{"compound": "Pb2ThCl8", "space_group": "Cm", "method": "r²SCAN+rVV10", "conventional cell volume [Å³]": 591.1, "number of atoms in the cell": 22}
{"compound": "Cu2CdSiSeTe3", "space_group": "Cm", "method": "HSE06 hybrid DFT", "conventional cell volume [Å³]": 429.1, "number of formula units Z": 2}
{"compound": "MgHgTe2", "space_group": "C2/m", "method": "r²SCAN-L", "conventional cell volume (8 atoms) [Å³]": 255.0}
{"compound": "rhombohedral B₆N₅Sb", "space_group": "R32", "method": "rVV10", "conventional cell volume (hexagonal axes, Z = 3) [Å³]": 424.4, "volume per atom [Å³]": 11.79}
{"compound": "tetragonal LiMgAsO₄", "space_group": "I-4", "method": "DFT (PBEsol)", "conventional cell volume (Z = 2) [Å³]": 184.5, "volume per atom [Å³]": 13.18}
{"compound": "rhombohedral Zr₁₂AlGaO₂", "space_group": "R-3", "method": "r2SCAN meta-GGA", "conventional cell volume (hexagonal axes) [Å³]": 947.9, "number of formula units Z": 3, "volume per atom [Å³]": 19.75}
{"compound": "Pb2ZnF6", "space_group": "P31c", "method": "DFT (PBEsol)", "conventional cell volume [Å³]": 254.3, "number of atoms in the cell": 18}
{"compound": "rhombohedral Mn₂Ni₃As", "space_group": "R-3m", "method": "r2SCAN meta-GGA", "conventional cell volume (hexagonal axes) [Å³]": 227.7, "number of atoms in the cell": 18}
{"compound": "monoclinic Na₃Fe₂Br₈", "space_group": "C2/m", "method": "r²SCAN+U+rVV10", "conventional cell volume (26 atoms) [Å³]": 756.9}
{"compound": "hexagonal BaPdO₃", "space_group": "P6₃/mmc", "method": "BEEF-vdW", "conventional cell volume (Z = 2) [Å³]": 155.1}
{"compound": "Ga3P2As", "space_group": "Imm2", "method": "DFT (PBE)", "conventional cell volume [Å³]": 261.0, "number of atoms in the cell": 12, "volume per atom [Å³]": 21.75}
{"compound": "BaTi5O11", "space_group": "P21/c", "method": "RPBE", "conventional cell volume (68 atoms) [Å³]": 858.2, "volume per atom [Å³]": 12.62}
{"compound": "triclinic Sc₁₇TaMo₂TcO₃₆", "space_group": "P1", "method": "r2SCAN meta-GGA", "conventional cell volume [Å³]": 644.7, "number of atoms in the cell": 57}
{"compound": "orthorhombic LaBiSnS₅", "space_group": "Pmc2₁", "method": "r²SCAN+rVV10", "conventional cell volume [Å³]": 359.7, "number of atoms in the cell": 16}
{"compound": "orthorhombic K₂SI₃Br₃", "space_group": "Fmm2", "method": "r2SCAN meta-GGA", "conventional cell volume (Z = 4) [Å³]": 1268}
{"compound": "cubic PtGe₃", "space_group": "Im-3", "method": "r2SCAN meta-GGA", "conventional cell volume [Å³]": 646.7, "number of atoms in the cell": 32}
{"compound": "orthorhombic Cs₂CdTeI₂", "space_group": "Imm2", "method": "r²SCAN+rVV10", "conventional cell volume [Å³]": 613.1, "number of atoms in the cell": 12}
{"compound": "rhombohedral silver fulminate (AgNCO)", "method": "r2SCAN meta-GGA", "conventional cell volume (hexagonal axes) [Å³]": 1191, "number of atoms in the cell": 72, "volume per atom [Å³]": 16.54}
{"compound": "monoclinic Au₈Zn₂Si", "space_group": "Cm", "method": "r2SCAN meta-GGA", "conventional cell volume [Å³]": 383.9, "number of atoms in the cell": 22, "volume per atom [Å³]": 17.45}
{"compound": "tetragonal NiAl₅", "space_group": "P4/mmm", "method": "r2SCAN meta-GGA", "conventional cell volume [Å³]": 87.13, "number of atoms in the cell": 6, "volume per atom [Å³]": 14.52}
{"compound": "trigonal ZrTi₂C₃", "space_group": "P-3m1", "method": "DFT (PBEsol)", "conventional cell volume (Z = 1) [Å³]": 65.09, "volume per atom [Å³]": 10.85}
{"compound": "hexagonal Al (aluminium)", "space_group": "P6/mmm", "method": "MS2", "conventional cell volume [Å³]": 50.86, "number of atoms in the cell": 3, "volume per atom [Å³]": 16.95}
{"compound": "monoclinic YMg₁₁Ni", "space_group": "C2/m", "method": "r2SCAN meta-GGA", "conventional cell volume [Å³]": 564.5, "number of atoms in the cell": 26}
{"compound": "Ga2Al2P3Sb", "space_group": "Cm", "method": "DFT (PBEsol)", "conventional cell volume (16 atoms) [Å³]": 355.0}
{"compound": "monoclinic GeC₇", "space_group": "Cm", "method": "TPSS", "conventional cell volume [Å³]": 117.2, "number of formula units Z": 2}
{"compound": "trigonal Na₂SO₃ (disodium sulfite)", "space_group": "P-3", "method": "revPBE+D3", "conventional cell volume [Å³]": 157.3, "number of atoms in the cell": 12, "volume per atom [Å³]": 13.11}
{"compound": "rhombohedral CaW₂O₇", "space_group": "R-3m", "method": "HSE06 hybrid DFT", "conventional cell volume (hexagonal axes, 30 atoms) [Å³]": 752.4}
{"compound": "cubic Cs₂InAlH₆", "space_group": "Fm-3m", "method": "MACE-MPA-0 (machine-learned potential)", "conventional cell volume [Å³]": 704.7, "number of formula units Z": 4}
{"compound": "MgCdZnSe3", "space_group": "Imm2", "method": "PET-OMat-S (machine-learned potential)", "conventional cell volume [Å³]": 320.8, "number of formula units Z": 2}
{"compound": "cubic Li₆AsPO₈", "space_group": "P23", "method": "DFT (PBEsol)", "conventional cell volume (Z = 1) [Å³]": 158.3}
{"compound": "InAl4BN6", "space_group": "Cm", "method": "r2SCAN meta-GGA", "conventional cell volume [Å³]": 251.8, "number of formula units Z": 2, "volume per atom [Å³]": 10.49}
{"compound": "Sc5Co4Sn", "space_group": "P4/mmm", "method": "HSE06 hybrid DFT", "remark": "doubtful: it relaxed to a cell whose proportions differ from the given one's by over 8%", "conventional cell volume [Å³]": 177.3, "number of atoms in the cell": 10, "volume per atom [Å³]": 17.73}